* CsKGeF6 [P312]: r²SCAN energy above the hull (EAH) 52 meV atom⁻¹, E_coh per atom 4.14 eV atom⁻¹, D_calc 3.13 g/cc